Simulation summary

formula & symmetry & method & magnetization M [μ_B/atom] \\
\hline
MnF3 & P-1, triclinic & r2SCAN+U & 1.0 \\